| formula | symmetry | case | experiment | theory | remark | result |
|---|---|---|---|---|---|---|
| La3SbO7 | Cmcm, no. 63 | - | - | HSE | - | electronic dielectric constant 3.95; optical refractive index 1.99; Δn 0.029; optical reflectivity at photon energies below Eg 0.109; electronic polarizability 19.6 Å³ per formula unit |
| PbCoLu | P63/mmc, no. 194 | - | - | PET-OMat-S (machine-learned potential) | - | Voigt–Reuss–Hill shear modulus 15.89 GPa; E_VRH 44.87 GPa; Poisson's ratio νH in the Hill approximation 0.412 |
| Os2Sc | Fd-3m, no. 227 | - | - | r2SCAN+rVV10 | - | bulk elastic modulus 255 GPa |
| Ag16Ba6N | Im-3m, no. 229 | - | - | r²SCAN | - | volume-normalised absorption cross-section of a small spherical particle in water over 400–700 nm 34 μm²/μm³; volume-normalised absorption cross-section of a small spherical particle in water over 700–1350 nm 6.3 μm²/μm³ |
| Al3GaP2Sb2 | R3m, no. 160 | +3.6% shear, axes [11-20] and [1-100] | - | DFT-LDA | - | energy relative to the unstrained structure 3.214 meV atom⁻¹; shearing stress (τ) 1.280 GPa |
| Al3Zn2Y2 | Cmcm, no. 63 | - | - | r²SCAN | - | number of electrons in occupied 4d states per Y atom 2.3; DOS-weighted average of E − EF over occupied Y 4d states -1.87 eV; number of electrons in occupied 3d states per Zn atom 9.9; DOS-weighted average of E − EF over occupied Zn 3d states -7.58 eV; number of electrons in occupied 3p states per Al atom 2.7; DOS-weighted average of E − EF over occupied Al 3p states -2.38 eV |
| PbSi4C2Ge3 | Imm2, no. 44 | - | - | r²SCAN | - | lowest zone-center optical phonon frequency (negative if imaginary) 52.69 cm-1 |
| M'-type TaDyO4 | - | - | TaDyO4 (phase not stated): Young's modulus = 135.45 GPa | r²SCAN | - | modulus of rigidity 78.7 GPa; modulus of elasticity 204 GPa; Poisson's ratio 0.29; density 9.24 g/cm³; bulk modulus under hydrostatic loading 160 GPa; universal anisotropy index A^U 0.30 |
| CdMgSe2 | P-4m2, no. 115 | - | - | r2SCAN+rVV10, harmonic | - | lowest Γ-point optical phonon frequency (r2SCAN, negative if imaginary) 59 cm-1; maximum Γ-point phonon frequency ω_max (r²SCAN, no non-analytic term correction) 287 cm-1; lowest cell-doubling phonon frequency (r2SCAN, negative if imaginary) 35 cm-1; phonon ω_min (r2SCAN, negative if imaginary, else 0) 0 cm-1; highest r2SCAN phonon frequency 322 cm-1; r²SCAN mean phonon frequency 158 cm-1 |
| Ti4SiPN2 | P-6m2, no. 187 | - | - | r²SCAN | - | CIELAB lightness L* 81; CIELAB a* -2; CIELAB b* 5; colour coordinate C* (CIELAB) 5 |
| SnMgAsP | I212121, no. 24 | copper interstitial defect (Cu_{i}) | - | a hydrogen-like model (on r2SCAN+rVV10's band mass) | a hydrogen-like estimate | defect donor level below the conduction band edge 0.02 eV; deepest defect transition level, from the nearer of the VBM and CBM 0.02 eV |
| Au2Ag2PtPd2 | C2/m, no. 12 | - | - | r²SCAN | - | Im ε_inter at ħω = 3 eV 10; Im ε_inter at ħω = 5 eV 4.9 |
| Mg7La4Si6 | C2/m, no. 12 | - | - | r²SCAN | - | minimum magnesium–silicon bond distance d_min 2.61 Å; minimum lanthanum–silicon bond distance d_min 3.13 Å |
| Re2GaAlSi2 | P4mm | - | - | HSEsol | - | calculated VBM–CBM gap 0.81 eV |
| W3V(111) slab | Pm-3n, no. 223 | - | - | r²SCAN | - | workfunction 4.18 eV |
| Cr2W(110) slab | I4/mmm, no. 139 | NSP calculation | - | r²SCAN | - | workfunction 4.86 eV |
| 4H-SiC | - | complex formed by carbon-site chlorine and carbon-site nitrogen (ClC–NC) | - | HSE | Cl_C–N_C(+4) may not be converged | complex binding energy (positive means attraction) for p-type limit, EF = Ev -1.25 eV |
| Zn5S3SeTe | R3m, no. 160 | biaxially strained by +3% in the (10-10) plane, cell otherwise fixed | - | PET-OMat-S (machine-learned potential) | - | lowest zone-center optical phonon frequency (negative if imaginary) 36.23 cm-1 |
| double perovskite IrLuBa2O6 | - | Ir-193 Mossbauer data | - | r²SCAN | - | δ(Ir) relative to metallic Ir -0.13 mm/s; ΔEQ(Ir) 0.00 mm/s |
| NiSeO2 | P1, no. 1 | - | - | HSE | - | magnitude of the largest Ni magnetic moment within atomic spheres 1.64 μ_B |
| RhSbS3 | Pnma, no. 62 | antimony antisite on the sulfur site (SbS), 4c position, (x, y, z) = (0.5, 0.25, 0.6), growth chemical potentials minimizing the defect's E_form | - | r2SCAN with HSE06 band edges | - | defect formation energy at mid-gap 1.50 eV |
| Pt2CaGe2 | C2/m, no. 12 | - | - | r²SCAN | - | volume 19.1 Å³ per atom |
| C14H11Br2Cu2N5 | P-1 | - | - | r2SCAN+rVV10 shifted to the HSE06 gap | - | n(589 nm) at 27° from the a axis 1.75; refractive index at 589 nm in a direction 53° from the b axis 2.10; refractive index at 589 nm in a direction 37° from the b axis 2.33 |
| Y5Ir2Ag | I4/mcm | - | - | r²SCAN | - | calculated band gap in the presence of spin-orbit coupling 0.00 eV |
| Cu2SiSe3 | Cc, no. 9 | for T = 300 K | - | r²SCAN | - | median mean free path of heat-carrying phonons 140 nm; median group velocity of heat-carrying phonons 2.3 km s⁻¹; median heat-carrier lifetime 54 ps |
| Sc2BC2 | I4/mmm, no. 139 | (001) plane strained biaxially by +1.5% | - | GGA-PBEsol | - | volume 11.9 Å³ per atom |
| Mo2C(101) [Pbcn]/PdGe(011) [Pnma] | - | - | - | r2SCAN+rVV10 | - | interfacial work of separation 3.65 J/m^2; minimum atom–atom distance between film and substrate 2.16 Å; Φ(Mo2C) − Φ(PdGe) -0.643 eV |
| HfS3/MgAl2Se4 van der Waals heterostructure | - | - | - | HSE06 with r2SCAN's spin-orbit shift | - | calculated band gap of MgAl2Se4 2.10 eV; calculated band gap of HfS3 1.94 eV |
| V4ReMo3 | Fmmm | - | - | SevenNet-0 (machine-learned potential) | doubtful: it relaxed to a cell whose proportions differ from the given one's by over 8% | volume 14.6 Å³ per atom |
| Au5Zr | C2/m, no. 12 | - | - | r²SCAN | - | Fermi-level density of states g(EF) in the presence of SOC 0.44 per eV per atom |
| TiHf3N2 | Amm2, no. 38 | (001) plane strained biaxially by +0.5% | - | PBEsol+DMFT | - | long-time d-shell moment in the paramagnet (maximum over sites) 0.091 μ_B; largest unscreened (instantaneous) d-shell local moment 1.504 μ_B; mass enhancement m*/m 1.055 |
| Al3Rh2Fe | P4/mmm, no. 123 | - | - | HSE | doubtful: it includes the strain energy of another functional's geometry | ΔEf -0.89 eV per atom |